DFT-r2SCAN predicts that the Ta5Nb2Ni6(10-11) surface (space group R-3m) (12.5 Å slab) has a surface energy γ of 2.91 J m⁻².